Simulation summary

Task: estimate the DFT (PBEsol) result for PbCl2-type ThS₂.
Answer: unit cell volume (12 atoms) 259.8 Å³

Task: estimate the r2SCAN meta-GGA result for TaMnFeSi [F-43m].
Answer: unit cell volume 194.6 Å³ and number of atoms in the cell 16